Crystal; Symmetry; System; Theory; Result
Na3Ba3As2Bi; P-62m; at 3 GPa; r2SCAN meta-GGA; volume 30 Å³/atom
Mo2HgMgN4; P-3m1, no. 164; -; PBEsol+DMFT; calculated band gap 0.0 eV
ReSr2LiN4; P21/m, no. 11; -; DD-r2SCANH with spin-orbit coupling; excess of the least direct gap over the band gap by DD-r2SCANH 0.00 eV
BiAuS2; R-3m, no. 166; -1.5% biaxial strain parallel to (0001); WC; lowest optical phonon at the zone centre (negative if imaginary) 42.96 cm⁻¹